Within r2SCAN, Au14InSb (Amm2) is found to have a ρλ along the worst axis of 19.0 ×10⁻¹⁶ Ω m².

Within r2SCAN, BaSr5Pt3 (P2/m) is found to have a ρλ along the worst axis of 121 ×10⁻¹⁶ Ω m².

LaCo4Al (Cmmm) was studied in r2SCAN, where its ρλ along the worst axis equals 38.2 ×10⁻¹⁶ Ω m².

Au3Sn2Bi3 (Cmcm) was studied in r²SCAN+rVV10, where its ρλ along the worst axis equals 27.5 ×10⁻¹⁶ Ω m².

Within r2SCAN, Mg7Ag2Ga (P3m1) is found to have a ρλ along the worst axis of 19.8 ×10⁻¹⁶ Ω m².

Within r2SCAN, Ag6ZnGa8 (R-3) is found to have a ρλ along the worst axis of 18.7 ×10⁻¹⁶ Ω m².

YAu2Zn9 (I4_1/amd) was studied in r2SCAN, where its ρλ along the worst axis equals 25.7 ×10⁻¹⁶ Ω m².

SrRh2Zn3 (P6/mmm) was studied in r2SCAN, where its ρλ along the worst axis equals 37.4 ×10⁻¹⁶ Ω m².

NiPt2Ag (R3m) was studied in r2SCAN, where its ρλ along the worst axis equals 12.4 ×10⁻¹⁶ Ω m² and its spin polarization of the current equals 13 %.

Within r2SCAN, SrMg2Ge2 (I4/mmm) is found to have a ρλ along the worst axis of 39.3 ×10⁻¹⁶ Ω m².

Within r2SCAN, SrAgZnAl2 (Imm2) is found to have a ρλ along the worst axis of 13.4 ×10⁻¹⁶ Ω m².

Within r2SCAN, Ca8Pd2Cu (Cm) is found to have a ρλ along the worst axis of 28.6 ×10⁻¹⁶ Ω m².

Within r2SCAN, MnPd7Ge2 (I4/mmm) is found to have a ρλ along the worst axis of 29.3 ×10⁻¹⁶ Ω m².

Within r2SCAN, BaNi2Zn (R-3m) is found to have a ρλ along the worst axis of 36.8 ×10⁻¹⁶ Ω m².

Mg2Co3Sn (R-3m) was studied in r2SCAN, where its ρλ along the worst axis equals 20.7 ×10⁻¹⁶ Ω m² and its spin polarization of the current equals 86 %.

Within r2SCAN, Sr2RhAu3Sn4 (P-4m2) is found to have a ρλ along the worst axis of 43.4 ×10⁻¹⁶ Ω m².